First-principles data

Q: What does DFT-HSE06 give for K2Ti2O5 (C2/m)?
A: The unit cell volume (18 atoms) is 281.9 Å³.